orthorhombic Cr2Pd3Pt3 (#47) was studied in r²SCAN + SOC, where its m_orb(Cr) for M ∥ c equals 0.040 μ_B and its chromium orbital moment m_orb for S ∥ a equals 0.054 μ_B.

TiCr3Ga2C2 (P3m1) was studied in r²SCAN + SOC, where its m_orb(Ti) for M ∥ c equals -0.003 μ_B and its titanium orbital moment m_orb for S ∥ a equals -0.004 μ_B.

Within r²SCAN + SOC, cubic AgAlCr4Te8 (#216) is found to have an aluminum orbital moment m_orb for S ∥ a of 0.002 μ_B and a chromium orbital moment m_orb for S ∥ a of 0.016 μ_B.

Within r²SCAN + SOC, tetragonal FeNi2RhN (#123) is found to have a nitrogen orbital moment m_orb for S ∥ a of 0.002 μ_B.